Calculated properties

Calculations on Ca6TeSe5 (C2/m) with r²SCAN+rVV10 and r²SCAN yield a strongest infrared line of 178 cm-1, a strongest infrared line's intensity of 866 km/mol, a total infrared intensity of 3536 km/mol and a highest polar longitudinal frequency of 264 cm-1.

Calculations on AuCu2Zn (P4/mmm) with GGA-PBEsol yield an elastic constant C13 of 142.6 GPa, an elastic constant C33 of 185.2 GPa, an elastic constant C44 of 72.02 GPa, a Drude plasma energy (mean over directions) of 8.154 eV, a Drude plasma energy (in the basal plane) of 8.358 eV and a Drude plasma energy (along c) of 7.730 eV.